## SrLiP (space group Pnma)
r2SCAN+rVV10 results
density: 3.24 g/cm³
energy above competing phases: -68 meV/atom
cohesive energy: 3.53 eV/atom

## Sr2AsCl (space group R-3m)
r2SCAN results
density: 3.79 g/cm³
energy above competing phases: 14 meV/atom